Simulation summary

Within HSE06, CoMn₄O₈ (C2/m) is found to have a largest sphere-integrated Mn moment magnitude of 4.26 μB.
NiCo₂RhO₆ (R3) was studied in HSE06, where its largest sphere-integrated Co moment magnitude equals 2.39 μB, its largest sphere-integrated Ni moment magnitude equals 1.58 μB and its largest sphere-integrated Rh moment magnitude equals 0.73 μB.
Ba₄CaMo₃O₁₂ (Immm) was studied in HSE06, where its largest sphere-integrated Mo moment magnitude equals 0.95 μB.
Within HSE06, LiCaTiF₆ (Cc) is found to have a largest sphere-integrated Ti moment magnitude of 0.71 μB.
Within HSE06, Cu₄CoBr₆F (Cm) is found to have a largest sphere-integrated Co moment magnitude of 2.65 μB and a largest sphere-integrated Cu moment magnitude of 0.34 μB.
Ac₃Ga₂CrO₉ (P3̄m1) was studied in HSE06, where its largest sphere-integrated Cr moment magnitude equals 2.42 μB.
Within HSE06, Zn3Al4Cr2O12 (C2/m) is found to have a largest sphere-integrated Cr moment magnitude of 2.47 μB.
Within HSE06, MgFe₁₁O₁₈ (P1) is found to have a largest sphere-integrated Fe moment magnitude of 3.95 μB and a largest sphere-integrated O moment magnitude of 0.14 μB.
Rb₃ZnNi₂F₉ (P3̄m1) was studied in HSE06, where its largest sphere-integrated Ni moment magnitude equals 1.76 μB.
Within HSE06, RbRhVCl₆ (P312) is found to have a largest sphere-integrated V moment magnitude of 2.47 μB.
V5Sb(PO4)6 (P1) was studied in HSE06, where its largest sphere-integrated V moment magnitude equals 1.64 μB.
Sr4Fe3O10 (I4/mmm) was studied in HSE06, where its largest sphere-integrated Fe moment magnitude equals 3.62 μB.
Within HSE06, Ti₃SbTe₃ (P6₃/m) is found to have a largest sphere-integrated Ti moment magnitude of 0.83 μB.
Within HSE06, Cu₃CdCl₈ (C2/m) is found to have a largest sphere-integrated Cu moment magnitude of 0.67 μB and a largest sphere-integrated Cl moment magnitude of 0.14 μB.